Calculated properties

Crystal & Space group & Theory & Result \\
\hline
BiGd2O4Cl & P4mm & BEEF-vdW & unit-cell volume 144.3 Å³; number of formula units Z 1 \\
WAl2O6 & P-31m & r²SCANh & unit-cell volume 82.98 Å³; number of atoms in the cell 9; volume per atom 9.220 Å³ \\
Ca2MgPd4Ga3 & P-4m2 & r²SCAN & unit-cell volume (Z = 1) 189.7 Å³ \\
Cs (cesium) & Im-3m & GGA-PBEsol & unit-cell volume 216.7 Å³; number of atoms in the cell 2 \\
alpha-tin monosulfide & Pnma & r²SCAN+rVV10 & unit-cell volume (8 atoms) 197.0 Å³; volume per atom 24.63 Å³ \\
ZrMo2Ga4 & I4/mmm & r²SCAN-L & unit-cell volume (Z = 2) 227.1 Å³ \\
Ca2ZrTiO6 & I4/m & GGA-PBE & unit-cell volume 249.0 Å³; number of formula units Z 2; volume per atom 12.45 Å³ \\
Cs2Rb2AgAuP2 & C2 & HSE & unit-cell volume 541.1 Å³; number of formula units Z 2; volume per atom 33.82 Å³ \\